Computed values

According to DFT (r2SCAN), CaPb₂SnTe₄ (space group R3̄m, #166) (temperature: 300) has a κL along c at 300 K (r2SCAN-BTE) of 0.62 W/m-K. According to r2SCAN+rVV10, Bi₂MgTe₄ (space group R3̄m, #166) has a κL along c at 300 K (r2SCAN-BTE) of 0.61 W/m-K, a phonon mean-free-path at a normalised accumulated thermal conductivity of 0.5 at 300 K (Peierls–Boltzmann equation, r²SCAN) of 17.1 nm and a r2SCAN BTE 4ph share of heat-carrying phonon scattering at T = 300 K of 9.2 %. At the DFT (r2SCAN) level, CuAu-ordered GaAlAs₂ (space group P4̄m2, #115) (temperature: 300) shows a κL along c at 300 K (r2SCAN-BTE) of 38.89 W/m-K. In the lab, Al0.5Ga0.5As (alloy, F-43m) shows a thermal conductivity of 11 W/(m K) (alloy). At the DFT (r2SCAN) level, LuInO₃ (space group Ibca, #73) (temperature: 300) shows a κL along c at 300 K (r2SCAN-BTE) of 9.73 W/m-K and a r2SCAN isotope effect P = (κ_pure − κ_nat)/κ_nat on the lattice thermal conductivity at 300 K of 0.03 %.